DFT results

Calculations on the PtAsP(110) surface (space group P213) (As termination above Pt2AsP) with r²SCAN yield an energy of occupied surface states above the valence band maximum of 0.18 eV, an energy of the lowest unoccupied surface state below the CBM of 0.34 eV and an isotropic part of the surface stress tensor (positive for tension) of 1.5 N/m.

With r²SCAN, we obtain for the K2NaTlF6(100) surface (space group Fm-3m) (a half-occupied layer of K2F2 termination above NaTlF4) an energy of occupied surface states above the valence band maximum of 0.12 eV and an isotropic part of the surface stress tensor (positive for tension) of 0.0 N/m.

With r²SCAN, we obtain for the (11-20) surface of copper(II) hydrogen phosphate (CuHPO4) (space group R-3) (O termination above PO, O and H) an energy of occupied surface states above the valence band maximum of 0.61 eV, an energy of the lowest unoccupied surface state below the CBM of 0.31 eV and an isotropic part of the surface stress tensor (positive for tension) of 0.2 N/m.

Calculations on the (103) surface of Y2Si2O7 (space group P21/m) (ending in SiO2 over Y2O3) with r²SCAN yield an energy of occupied surface states above the valence band maximum of 1.11 eV, an energy of the lowest unoccupied surface state below the CBM of 1.38 eV and an isotropic part of the surface stress tensor (positive for tension) of 0.6 N/m.